monoclinic S4 Ta1 Tl1 (C2/c, No. 15) by r²SCAN+rVV10 => average QTAIM charge of Tl 0.70 e, average QTAIM charge of Ta 2.17 e, average QTAIM charge of S -0.72 e
monoclinic S1 Te1 V1 (C2/m, No. 12) by r²SCAN+rVV10 => average QTAIM charge of V 1.34 e, average QTAIM charge of Te -0.42 e, average QTAIM charge of S -0.93 e
monoclinic C<sub>6</sub>H<sub>10</sub>HgO<sub>2</sub> (P2<sub>1</sub>/c, No. 14) by r²SCAN+rVV10 => average QTAIM charge of Hg 0.65 e, average QTAIM charge of H 0.04 e, average QTAIM charge of C 0.23 e, average QTAIM charge of O -1.23 e
rhombohedral Mn1 Na4 S8 Sn3 (R-3m, No. 166) by r2SCAN => average QTAIM charge of Na 0.85 e, average QTAIM charge of Mn 1.28 e, average QTAIM charge of Sn 1.47 e, average QTAIM charge of S -1.14 e
Ag2Ir3O8 (C2/m) by r2SCAN => average QTAIM charge of Ag 0.82 e, average QTAIM charge of Ir 1.87 e, average QTAIM charge of O -0.91 e
Tl4Sn5S12 (P-1) by r²SCAN+rVV10 => average QTAIM charge of Tl 0.65 e, average QTAIM charge of Sn 1.64 e, average QTAIM charge of S -0.90 e
orthorhombic Bi7 F9 O6 (Aem2, No. 39) by r2SCAN => average QTAIM charge of Bi 2.09 e, average QTAIM charge of O -1.25 e, average QTAIM charge of F -0.79 e
orthorhombic Cu5 Pt6 Sn1 (Cmmm, No. 65) by r2SCAN => average QTAIM charge of Pt -0.51 e, average QTAIM charge of Cu 0.38 e, average QTAIM charge of Sn 1.16 e
Y2IrPdAl4 (Amm2) by r2SCAN => average QTAIM charge of Y 1.67 e, average QTAIM charge of Ir -4.35 e, average QTAIM charge of Pd -3.24 e, average QTAIM charge of Al 1.06 e
hexagonal Dy5 Ni1 Pb3 (P6<sub>3</sub>/mcm, No. 193) by r2SCAN => average QTAIM charge of Dy 1.41 e, average QTAIM charge of Ni -1.53 e, average QTAIM charge of Pb -1.83 e
tetragonal Au1 Rh1 Ti1 Zn1 (P4mm, No. 99) by r2SCAN => average QTAIM charge of Ti 1.47 e, average QTAIM charge of Rh -1.04 e, average QTAIM charge of Au -0.88 e, average QTAIM charge of Zn 0.44 e
orthorhombic Ba3 Rh1 Zn2 (Pnma, No. 62) by r2SCAN => average QTAIM charge of Ba 1.01 e, average QTAIM charge of Rh -1.35 e, average QTAIM charge of Zn -0.83 e
Ta3Ru (Immm) by r2SCAN => average QTAIM charge of Ta 0.46 e, average QTAIM charge of Ru -1.37 e
orthorhombic Ge3 La4 Ru1 (Pmm2, No. 25) by r2SCAN => average QTAIM charge of La 1.22 e, average QTAIM charge of Ru -1.14 e, average QTAIM charge of Ge -1.24 e
hexagonal In1 Pd2 Zr1 (P6<sub>3</sub>/mmc, No. 194) by r2SCAN => average QTAIM charge of Pd -1.05 e, average QTAIM charge of Zr 1.73 e, average QTAIM charge of In 0.36 e
monoclinic Np1 O6 Ta1 (C2/m, No. 12) by r2SCAN => average QTAIM charge of Np 3.05 e, average QTAIM charge of Ta 3.07 e, average QTAIM charge of O -1.02 e